With r2SCAN with HSE06 band edges, we obtain for the point defect Oᵢ in Sm(SeO₃)Cl (Pnma) (remark: further charges may be stable; 4f levels left out) a transition level above valence band (0/-1) of 2.97 eV and a transition level below conduction band (0/-1) of 3.07 eV.
With r2SCAN with HSE06 band edges, we obtain for the point defect Sb_Ge in Sn₇GeO₁₆ (Immm) (remark: further charges may be stable; Its formation energy is below zero at every Fermi level, so either the crystal takes up this defect in bulk, or a competing phase that would limit it isn't listed) a transition level above valence band (+1/0) of 2.81 eV and a transition level below conduction band (+1/0) of 0.02 eV.
Calculations on the point defect Li_Mg in BaCaMgSbP (Cmc2₁) with r2SCAN+rVV10 with HSE06 band edges yield a transition level above valence band (0/-1) of 0.04 eV and a transition level below conduction band (0/-1) of 1.26 eV.
Calculations on the point defect Hᵢ in RbZn₄(BO₃)₃ (P2/c) with HSE yield a transition level above valence band (+1/-1) of 3.70 eV and a transition level below conduction band (+1/-1) of 1.07 eV.
With DD-RSH-CAM, we obtain for the point defect Se_In in In₂Te₂Se (Cc) (4a (0.05, 0.26, 0.51)) a transition level above valence band (+2/+1) of 0.32 eV, a transition level below conduction band (+2/+1) of 1.62 eV, a transition level above valence band (+1/0) of 0.55 eV, a transition level below conduction band (+1/0) of 1.40 eV, a transition level above valence band (0/-1) of 0.81 eV and a transition level below conduction band (0/-1) of 1.13 eV.
Calculations on the point defect N_O in tritin tetraoxide (P4₂/mbc) (8h site at (0.1, 0.62, 0)) with r2SCAN with HSE06 band edges (remark: further charges may be stable) yield a transition level above valence band (0/-1) of 0.70 eV and a transition level below conduction band (0/-1) of 1.66 eV.
Calculations on the N_O-C_O complex in monoclinic zirconium oxide (P2₁/c) with HSE (remark: C_O–N_O(+7) may not be converged; a level of C_O–N_O may be missing) yield a transition level above valence band (+7/+5) of 0.43 eV and a transition level below conduction band (+7/+5) of 4.77 eV.
Calculations on the point defect Li_Be in BeGeP₂ (I-42d) with r2SCAN with HSE06 band edges yield a transition level above valence band (0/-1) of 0.06 eV and a transition level below conduction band (0/-1) of 1.56 eV.
Calculations on the Fᵢ-Al_Si complex in 4H-carborundum (P6₃mc) with r²SCAN (remark: at or just beyond a band edge in HSE06) yield a transition level above valence band (+1/0) of -0.21 eV.
Calculations on the point defect W_Ga in a-Ga₂O₃ (mean of the individual site values) with HSE (remark: this method failed its lab check; a learned potential made the glass) yield a transition level above valence band (+3/+2) of 2.69 eV, a transition level below conduction band (+3/+2) of 1.05 eV, a transition level above valence band (+2/+1) of 3.38 eV and a transition level below conduction band (+2/+1) of 0.37 eV.
With HSE, we obtain for the point defect Mn_W in Lu₂WO₆ (P2₁2₁2₁) (remark: further charges may be stable) a transition level above valence band (+1/0) of 0.45 eV, a transition level below conduction band (+1/0) of 4.51 eV, a transition level above valence band (0/-1) of 1.02 eV, a transition level below conduction band (0/-1) of 3.95 eV, a transition level above valence band (-1/-2) of 1.87 eV and a transition level below conduction band (-1/-2) of 3.10 eV.
With HSE, we obtain for the point defect Li_Mg in SrMgGe (Pnma) a transition level above valence band (0/-1) of 0.00 eV and a transition level below conduction band (0/-1) of 0.39 eV.
With HSE, we obtain for the point defect K_Ba in double perovskite Ba₂TmNbO₆ (remark: 4f levels left out) a transition level above valence band (+1/-1) of 0.53 eV and a transition level below conduction band (+1/-1) of 3.97 eV.
Calculations on Cd on In's site next to a vacancy of P in zinc-blende InP (F-43m) with HSE yield a transition level above valence band (+2/0) of 0.52 eV and a transition level below conduction band (+2/0) of 0.83 eV.
Calculations on the point defect Hᵢ in ZrRhSb (F-43m) with r2SCAN with HSE06 band edges yield a transition level above valence band (+1/-1) of 1.02 eV and a transition level below conduction band (+1/-1) of 0.52 eV.
Calculations on the point defect Taᵢ in alpha-aluminum trifluoride with HSE yield a transition level above valence band (+1/0) of 8.19 eV, a transition level below conduction band (+1/0) of 2.33 eV, a transition level above valence band (0/-1) of 9.13 eV, a transition level below conduction band (0/-1) of 1.39 eV, a transition level above valence band (-1/-2) of 9.35 eV and a transition level below conduction band (-1/-2) of 1.17 eV.